DFT-r2SCAN run on TiCaSi2O7 in C2, no. 5 finished: bulk modulus = 159 GPa
DFT-r2SCAN run on La2Ag3InGa4 in P-4m2 finished: bulk modulus = 79 GPa
DFT-r2SCAN run on Zr-Rh-Al compound ZrRh3Al2 in P4/mmm, no. 123 finished: bulk modulus = 199 GPa
DFT-r2SCAN run on lanthanum silver oxide LaAg2O4 in C2/c, no. 15 finished: bulk modulus = 134 GPa
DFT-PBEsol run on Fe-Ru-Ir-Al compound Fe4RuIrAl6 in I4/mmm, no. 139 finished: bulk modulus = 198 GPa
DFT-PBEsol run on HfGe in Immm finished: bulk modulus = 129 GPa
PET-OMat-S (machine-learned potential) run on Rh2CuTi3 in Cmmm finished: bulk modulus = 162 GPa
DFT-r2SCAN run on Ca13Au7 in R-3 finished: bulk modulus = 23 GPa
r²SCAN+U run on maricite-type VMnAgO4 finished: bulk modulus = 104 GPa
DFT-r2SCAN run on Y-Rh-Zn compound Y4Rh3Zn in P4/mmm, no. 123 finished: bulk modulus = 100 GPa
DFT-r2SCAN run on Ba5Nb2O9(O2) in C2/c finished: bulk modulus = 83 GPa
DFT-r2SCAN run on europium palladium phosphide EuPdP in P6_3/mmc, no. 194 finished: bulk modulus = 90 GPa